{"formula": "BaLaFeSnO6", "sg": "Pc", "xc": "vdW-DF-cx", "remark": "not the ground state", "magnetic moment [μB/formula unit]": 5.0}
{"formula": "BaZnAs2O5", "sg": "P-1, triclinic", "xc": "r²SCAN", "magnetic moment [μB/formula unit]": 0.00}
{"formula": "PbMg(TeO3)2", "sg": "P212121", "xc": "r²SCAN", "magnetic moment [μB/formula unit]": 0.00}
{"formula": "RuCo2Ni3Al6", "sg": "P2/m, monoclinic", "xc": "GGA-PBEsol", "remark": "another spin order may be lower", "magnetic moment [μB/formula unit]": 0.57}
{"formula": "double perovskite Ba2DySbO6", "xc": "GGA-PBEsol", "remark": "4f moments left out", "magnetic moment [μB/formula unit]": 0.00}
{"formula": "BeMnTe2", "sg": "I-42d, tetragonal", "xc": "GGA-PBEsol", "remark": "not the ground state", "magnetic moment [μB/formula unit]": 4.99}
{"formula": "cubic perovskite potassium bismuthate", "sg": "Pm-3m, cubic", "xc": "r2SCAN+rVV10", "magnetic moment [μB/formula unit]": 0.00}
{"formula": "Ti3VO8", "sg": "P6_3mc, hexagonal", "xc": "HSE", "remark": "another spin order may be lower", "magnetic moment [μB/formula unit]": 1.00}
{"formula": "NaLuSnO4", "sg": "Pnma, orthorhombic", "xc": "r2SCAN+rVV10", "magnetic moment [μB/formula unit]": 0.00}
{"formula": "IrPS", "sg": "Pca2_1, orthorhombic", "xc": "HSE", "magnetic moment [μB/formula unit]": 0.00}
{"formula": "Li2Mg3Hg3SiS9", "sg": "Cm, monoclinic", "xc": "r²SCAN", "magnetic moment [μB/formula unit]": 0.00}
{"formula": "K2Mg3AcF12", "sg": "R-3m, rhombohedral", "xc": "r²SCAN", "magnetic moment [μB/formula unit]": 1.00}
{"formula": "SrZn15Si8O32", "sg": "P1, triclinic", "xc": "r2SCANh", "magnetic moment [μB/formula unit]": 0.00}
{"formula": "NbVSn2O8", "sg": "Immm, orthorhombic", "xc": "GGA-PBEsol", "remark": "another spin order may be lower", "magnetic moment [μB/formula unit]": 1.90}
{"formula": "W3MoReC5", "sg": "Pm, monoclinic", "xc": "r²SCAN", "magnetic moment [μB/formula unit]": 0.00}
{"formula": "Mg2SnGeP4", "sg": "I-42m", "xc": "r²SCAN", "magnetic moment [μB/formula unit]": 0.00}